First-principles data

Crystal	Space group	Theory	Result
IrRhCu2	P4mm	vdW-DF3-opt1	volume of the unit cell 51.16 Å³; number of formula units Z 1
SrNiRuGe2	F222	r2SCAN meta-GGA	unit cell volume (Z = 4) 371.3 Å³
LiNi6In3Sb3	P-6m2	SevenNet-0 (machine-learned potential)	volume of the unit cell 216.0 Å³; number of formula units Z 1
Ba3Fe2TiO9	P-3m1	r²SCAN+U	unit cell volume (30 atoms) 391.5 Å³; volume per atom 13.05 Å³
Y6Hg2AlIn3	I4mm	HISS	unit cell volume 616.8 Å³; number of atoms in the cell 24
Co3NiBeB3	Pmn21	DFT (PBEsol)	unit cell volume (16 atoms) 124.2 Å³
WC-type TaAs	-	DFT-LDA	unit-cell volume 33.39 Å³; number of formula units Z 1
FeMoO(PO4)	C2/c	r²SCAN+U	volume of the conventional unit cell (32 atoms) 384.0 Å³
Mg5Se3S2	R-3m	r²SCAN+rVV10	volume of the unit cell (hexagonal axes) 574.2 Å³; number of formula units Z 3
MnP-type ZrTe	-	DFT (PBEsol)	unit-cell volume (8 atoms) 190.1 Å³
YGaAlN3	Imm2	DFT (PBE)	volume of the unit cell 134.3 Å³; number of formula units Z 2; volume per atom 11.19 Å³
CuScCl4	I-4	DFT (PBEsol)	unit cell volume (Z = 2) 316.9 Å³; volume per atom 26.41 Å³
Zn3TeS2	I212121	optB88-vdW	unit cell volume 506.8 Å³; number of formula units Z 4; volume per atom 21.11 Å³
ThNbB4	Cmmm	r2SCAN meta-GGA	volume of the unit cell 283.4 Å³; number of formula units Z 4; volume per atom 11.81 Å³
V2O5	Pbam	r2SCAN meta-GGA	unit cell volume 190.3 Å³; number of atoms in the cell 14
Mg2ZnO3	Cmc21	r2SCAN meta-GGA	volume of the conventional unit cell 283.4 Å³; number of atoms in the cell 24
Hf2CoPt2Si4	Imm2	DFT (PBE)	volume of the conventional unit cell 308.4 Å³; number of formula units Z 2
KAu2As	I-42d	r2SCAN meta-GGA	unit cell volume (16 atoms) 512.3 Å³
Lu	P63/mmc	PET-OMAD-S (machine-learned potential)	volume of the unit cell 54.07 Å³; number of atoms in the cell 2
Co	Fm-3m	r2SCAN meta-GGA	unit cell volume (4 atoms) 43.72 Å³
HfCu2Al	P63/mmc	r²SCAN+D3(BJ)-ATM	volume of the conventional unit cell (Z = 2) 118.4 Å³; volume per atom 14.80 Å³
ordered Hf0.5Zr0.5S2	P-4m2	MACE-MPA-0 (machine-learned potential)	cell volume V (6 atoms) 124.8 Å³
wolframite-type MgWO4	P2/c	revPBE	unit cell volume (Z = 2) 138.8 Å³
LiAgO2	C2/m	MS-PBEl	unit-cell volume 89.54 Å³; number of formula units Z 2